{"formula": "tetragonal Ta-W-Mo compound Ta3WMo2", "sg": "P4/mmm", "xc": "r2SCAN meta-GGA", "unit cell volume (6 atoms) [Å³]": 100.1}